Q: What does r2SCAN give for LiTaO3 (R3m)?
A: The mean Li Bader volume is 4.0 Å³, the mean Ta Bader volume is 9.2 Å³ and the mean O Bader volume is 16.0 Å³.

Q: What does r2SCAN give for Cu3LaP2 (C2/m)?
A: The mean La Bader volume is 21.2 Å³, the mean Cu Bader volume is 12.4 Å³ and the mean P Bader volume is 20.1 Å³.

Task: estimate the r2SCAN result for YCo3Zn2 (P6/mmm).
Answer: mean Y Bader volume 14.9 Å³, mean Co Bader volume 15.1 Å³ and mean Zn Bader volume 13.9 Å³

Task: estimate the r2SCAN result for Zr5Hf2Sc2 (C2/m).
Answer: mean Sc Bader volume 14.4 Å³, mean Hf Bader volume 25.3 Å³ and mean Zr Bader volume 26.1 Å³